Calculated properties

- BaO2PbS (P4/mmm, #123): PBE volume of the unit cell 102.6 Å³, number of atoms in the cell 5, volume per atom 20.52 Å³
- MnNi2Bi (C2/m): r2SCAN+rVV10 volume of the unit cell (Z = 40) 2806 Å³
- strontium magnesium fluoride (P2_1, #4): r2SCAN volume of the unit cell (Z = 12) 951.1 Å³
- Ag2Te4TiZn (I-4, #82): PBEsol volume of the unit cell 474.8 Å³, number of formula units Z 2
- cryolite-type Na3CuF6 (P21/c): r2SCAN volume of the unit cell 238.8 Å³, number of formula units Z 2
- Pr5Sn3 (P6_3/mcm, #193): r2SCAN volume of the unit cell (Z = 2) 528.3 Å³, volume per atom 33.02 Å³
- anti-NiAs-type niobium nitride: PBEsol volume of the unit cell (Z = 2) 41.69 Å³
- CoCuSnTi (F-43m, #216): optB88-vdW volume of the unit cell (Z = 4) 234.4 Å³
- gallium antimonate (I4_1md, #109): r2SCAN volume of the unit cell (24 atoms) 258.0 Å³, volume per atom 10.75 Å³
- AgIn (Fd-3m, #227): PBEsol volume of the unit cell 325.2 Å³, number of atoms in the cell 16, volume per atom 20.32 Å³
- CoSi (Pmmn): PET-OMat-S (machine-learned potential) volume of the unit cell 44.67 Å³, number of atoms in the cell 4, volume per atom 11.17 Å³
- C6H7NS3 (P2_1/m, #11): HSE06+D3 volume of the unit cell (34 atoms) 422.1 Å³
- FeTe4Ti (P2/m, #10): rVV10 volume of the unit cell 158.5 Å³, number of atoms in the cell 6, volume per atom 26.42 Å³
- Ba2CaMnO6 (Fm-3m): CHGNet 0.3.0 (machine-learned potential) volume of the unit cell (Z = 4) 603.2 Å³, volume per atom 15.08 Å³
- CoFe3 (Cmmm, #65): PET-OMat-S (machine-learned potential) volume of the unit cell 91.69 Å³, number of formula units Z 2, volume per atom 11.46 Å³
- Ag2PbMnBr8 (P2/m): r2SCAN+U+rVV10 volume of the unit cell (Z = 1) 342.4 Å³